Q: What does DFT (r2SCAN) give for Co7 Hg2 La1 (R3m)?
A: The unit-cell volume (hexagonal axes, 30 atoms) is 460.2 Å³.